Calculated properties

We ran r2SCAN+U with independent particles and r2SCAN+U's gap, at long wavelengths on α-MnMoO4 [C2/m] and found that its independent-particle birefringence Δn in the long-wavelength limit is 0.037 and its independent-particle refractive index in the long-wavelength limit is 2.15. As measured, it has a refractive index of 2.11 (mean index, strongly birefringent).